First-principles data

When PrPdSn (P$\bar{6}$2m) is calculated with r²SCAN (remark: 4f moments left out), the magnetic moment is 0.00 μB/formula unit.